- rhombohedral CrCuS₂ (R3m), (112̄0) surface plane, CrCuS2 termination above CrCuS2, from the bulk band edges: r2SCAN meta-GGA surface electron affinity 4.53 eV
- hexagonal CHf₂S (P6₃/mmc), same cell size and shape as Hf₂CSe: PET-MAD-S 1.6 (machine-learned potential) bulk modulus 137 GPa